Simulation summary

| Formula | Symmetry | Functional | Remark | Result |
|---|---|---|---|---|
| Ag8Fe | I4/mmm | SevenNet-l3i5 (machine-learned potential) | not the ground state | unit-cell volume (18 atoms) 315.6 Å³ |
| LaRh | Cmcm | revPBE+D3 | - | unit-cell volume 179.5 Å³; number of atoms in the cell 8 |
| Be8HfTa3 | Fmmm | LAK | - | unit-cell volume 575.0 Å³; number of formula units Z 4; volume per atom 11.98 Å³ |
| Mo3Ru | P4/mmm | r²SCAN | - | unit-cell volume (4 atoms) 60.78 Å³ |
| Cu2GaAlSe4 | Aem2 | PET-OMAD-S (machine-learned potential) | - | unit-cell volume (32 atoms) 687.6 Å³ |
| AlBr6Ga | Fm-3m | r²SCAN | - | unit-cell volume 1043 Å³; number of formula units Z 4 |
| AlIn2P3 | P6_322 | r²SCAN | - | unit-cell volume (Z = 2) 234.2 Å³; volume per atom 19.51 Å³ |
| AlAu2GaY | P4/nmm | r²SCAN | - | unit-cell volume 194.9 Å³; number of atoms in the cell 10 |
| AlSb | P4_2/mnm | r²SCAN | - | unit-cell volume (Z = 4) 248.6 Å³ |
| AgBrH3N | P2_1/m | r²SCAN | - | unit-cell volume (Z = 2) 169.3 Å³ |
| AgBi2O6P | Pna2_1 | r²SCAN+rVV10 | - | unit-cell volume 572.4 Å³; number of formula units Z 4 |
| Cl3HgMg | Immm | r²SCAN+rVV10 | - | unit-cell volume (20 atoms) 517.4 Å³ |
| S2Sn | P2_1/c | r²SCAN+D3(BJ) | - | unit-cell volume 329.4 Å³; number of atoms in the cell 12 |
| In4SnSiO10 | Amm2 | LDA | - | unit-cell volume (32 atoms) 414.7 Å³ |
| Tl3SbS4 | I-43m | r²SCAN+rVV10 | - | unit-cell volume 450.7 Å³; number of formula units Z 2 |
| Al3La2O9Ti | Cmmm | PBE | - | unit-cell volume (Z = 2) 317.2 Å³ |
| marcasite-type OsSb2 | - | r²SCAN+D4 | - | unit-cell volume 128.8 Å³; number of atoms in the cell 6; volume per atom 21.47 Å³ |
| Cd2Hg2Se5Zn | Imm2 | PBEsol | - | unit-cell volume (20 atoms) 543.3 Å³ |
| Hf2NbMoN4 | P-6m2 | PBE | - | unit-cell volume 89.10 Å³; number of formula units Z 1; volume per atom 11.14 Å³ |
| CoRu2Al3 | P4/mmm | r²SCAN | - | unit-cell volume 76.32 Å³; number of atoms in the cell 6 |
| Rh | Cm | PBEsol | - | unit-cell volume 1573 Å³; number of atoms in the cell 114 |
| RbOH | Pnma | r²SCAN | - | unit-cell volume (12 atoms) 201.1 Å³; volume per atom 16.76 Å³ |
| LiSbSe2 | Cm | PET-OMAD-S (machine-learned potential) | - | unit-cell volume (Z = 2) 184.3 Å³; volume per atom 23.04 Å³ |
| WNb2Si2 | P4/mbm | r²SCAN | - | unit-cell volume (10 atoms) 152.7 Å³; volume per atom 15.27 Å³ |
| LuTe2 | P-3m1 | rev-vdW-DF2 | - | unit-cell volume (3 atoms) 96.60 Å³ |
| Ba2Cl6Cu | I4/mmm | LDA | - | unit-cell volume 407.2 Å³; number of formula units Z 2 |
| InNZn2 | Pmc2_1 | r²SCAN | - | unit-cell volume 1230 Å³; number of formula units Z 20; volume per atom 15.37 Å³ |
| Zn4SnSiO8 | C2/m | PBEsol | - | unit-cell volume (28 atoms) 300.5 Å³ |
| La2Ni7 | R-3m | r²SCAN | - | unit-cell volume (hexagonal axes, 54 atoms) 792.2 Å³ |
| CdHgZn2Te4 | Cm | r²SCAN+D3(BJ)-ATM | - | unit-cell volume (16 atoms) 502.2 Å³ |
| CoPdTi2 | Cmmm | PBEsol | - | unit-cell volume 110.3 Å³; number of formula units Z 2 |
| Fe6MnN2Pt | P4/mmm | r²SCAN | - | unit-cell volume 113.2 Å³; number of formula units Z 1 |